Simulation summary

Within PBEsol, monoclinic Rh5Cu (C2/m) is found to have a unit cell volume (12 atoms) of 158.8 Å³.

triclinic H3P7O9 (P1) was studied in r2SCAN, where its unit cell volume (38 atoms) equals 745.6 Å³.

Within PBEsol, rhombohedral MgAlGaHfO6 (R3) is found to have a unit cell volume (hexagonal axes, 30 atoms) of 304.4 Å³ and a volume per atom of 10.15 Å³.

trigonal Mg3SSe2 (P3m1) was studied in MACE-MPA-0 (machine-learned potential), where its unit cell volume (12 atoms) equals 310.0 Å³ and its volume per atom equals 25.84 Å³.

Within PET-OMat-S (machine-learned potential), orthorhombic Ag3Cu3Sb2 (Pmm2) is found to have a unit cell volume of 141.9 Å³ and a number of atoms in the cell of 8.

monoclinic Rb2CuBr6 (C2/c) was studied in r2SCAN, where its unit cell volume (36 atoms) equals 1367 Å³ and its volume per atom equals 37.96 Å³.

Within r2SCAN, MnNi2Ga3 (P4/mmm) is found to have a unit cell volume (6 atoms) of 75.72 Å³.

Within r2SCAN, orthorhombic CsVTe3 (C222_1) is found to have a unit cell volume (Z = 4) of 705.5 Å³ and a volume per atom of 35.27 Å³.

rhombohedral KNa11Rh6F36 (R3) was studied in r2SCAN, where its unit cell volume (hexagonal axes) equals 2114 Å³ and its number of atoms in the cell equals 162.

Within PBEsol, trigonal K9Te3H2F (P-3m1) is found to have a unit cell volume of 436.6 Å³ and a number of atoms in the cell of 15.

Within r2SCAN, orthorhombic CaCuP2 (Fmm2) is found to have a unit cell volume of 574.4 Å³ and a number of formula units Z of 8.

trigonal Si35C37 (P3m1) was studied in HSE06, where its unit cell volume equals 730.1 Å³ and its number of formula units Z equals 1.